DFT results

Hf1 O32 Ti7 Zn16 (C2) | r2SCANh | conventional cell volume: 1212 Å³ | number of formula units Z: 2
Ga2 Sc2 Te5 (P3m1) | r2SCAN+D4 | conventional cell volume: 272.6 Å³ | number of formula units Z: 1 | volume per atom: 30.29 Å³
Co5 Ta5 Ti1 W1 (Cm) | MACE-MPA-0 (machine-learned potential) (remark: not the ground state; doubtful: it relaxed to a cell whose proportions differ from the given one's by over 8%) | conventional cell volume (Z = 2): 349.5 Å³
Cu2Co3O8 (C2/m) | DFT (r2SCAN) | conventional cell volume: 244.1 Å³ | number of atoms in the cell: 26 | volume per atom: 9.390 Å³
Ga2 Ru1 (Fddd) | r2SCAN+rVV10 | conventional cell volume: 332.6 Å³ | number of atoms in the cell: 24 | volume per atom: 13.86 Å³
Ga3 Ge2 (R-3m) | DFT (r2SCAN) | conventional cell volume (hexagonal axes): 289.4 Å³ | number of formula units Z: 3 | volume per atom: 19.29 Å³
Ag7CmTiV7O8F32 (P1) | DFT (r2SCAN) | conventional cell volume (56 atoms): 728.0 Å³
Al3 Hf2 Rh1 (R-3m) | DFT (LDA) | conventional cell volume (hexagonal axes, Z = 3): 289.2 Å³
triiron silicide (Fe3Si) (Fm-3m) | hybrid DFT (HSE06) (remark: doubtful) | conventional cell volume: 190.6 Å³ | number of formula units Z: 4
Ag1 Au1 Pd2 Sc2 (Amm2) | DFT (PBEsol) | conventional cell volume (12 atoms): 205.4 Å³
ordered Hf0.5Zr0.5O2 (I-4m2) | WC | conventional cell volume (12 atoms): 169.0 Å³ | volume per atom: 14.08 Å³
Br6 In2 Sn1 Sr1 (R3) | r2SCAN+rVV10 | conventional cell volume (hexagonal axes): 1084 Å³ | number of formula units Z: 3 | volume per atom: 36.13 Å³
CuBe7Zn4 (R3m) | DFT (r2SCAN) | conventional cell volume (hexagonal axes, 36 atoms): 364.3 Å³
C1 Mo1 W1 (P31m) | DFT (r2SCAN) | conventional cell volume: 112.0 Å³ | number of formula units Z: 3
Au5 Sc1 (P-62m) | PET-OMat-S (machine-learned potential) | conventional cell volume (Z = 1): 109.7 Å³
C1 Ge1 Si2 (P-4m2) | rev-vdW-DF2 | conventional cell volume (4 atoms): 61.59 Å³
Ca2 O6 Re1 Ti1 (Fm-3m) | DFT (PBEsol) | conventional cell volume: 461.3 Å³ | number of formula units Z: 4
half-Heusler ZrPdBi | r2SCAN+rVV10 | conventional cell volume: 272.2 Å³ | number of atoms in the cell: 12
Li2TeI6 (P-31m) | r2SCAN+D3(BJ) | conventional cell volume (Z = 1): 316.7 Å³
Mg1 O4 Sn3 (Pm) | DFT (PBEsol) | conventional cell volume: 151.7 Å³ | number of atoms in the cell: 8 | volume per atom: 18.96 Å³
Be1 Hg2 Te3 (Cmc21) | r2SCAN+D3(BJ)-ATM | conventional cell volume (24 atoms): 718.7 Å³
As2 Ca1 Ni2 O8 (R-3) | PBE+U | conventional cell volume (hexagonal axes): 467.6 Å³ | number of atoms in the cell: 39 | volume per atom: 11.99 Å³
Ir1 Nb1 Ti1 V1 (F-43m) | r2SCAN+SOC | conventional cell volume (Z = 4): 238.7 Å³ | volume per atom: 14.92 Å³
NbCo2B2 (I4/mmm) | GAM | conventional cell volume (Z = 2): 93.71 Å³
Ag1 Se2 Tl1 (P-31m) | r2SCAN+rVV10 | conventional cell volume (24 atoms): 662.2 Å³
LaMnTiGe2 (I-4m2) | DFT (LDA) | conventional cell volume (Z = 2): 180.7 Å³
Ce1 Rb3 Te6 Y2 (C2/m) | r2SCAN+rVV10 | conventional cell volume: 906.7 Å³ | number of formula units Z: 2
Sr2ScSbO6 (P21/c) | hybrid DFT (HSE06) | conventional cell volume (Z = 2): 259.4 Å³ | volume per atom: 12.97 Å³
chalcopyrite zinc germanium diarsenide (I-42d) | DFT (r2SCAN) | conventional cell volume (Z = 4): 360.8 Å³
Sc1 Te4 Y1 (C2) | DFT (PBEsol) | conventional cell volume: 329.2 Å³ | number of atoms in the cell: 12 | volume per atom: 27.44 Å³
Mo1 Sc1 Tc7 Zr3 (P3m1) | DFT (r2SCAN) | conventional cell volume (Z = 1): 205.4 Å³
Ag2 P1 Sr1 (I-4m2) | DFT (r2SCAN) | conventional cell volume: 191.5 Å³ | number of atoms in the cell: 8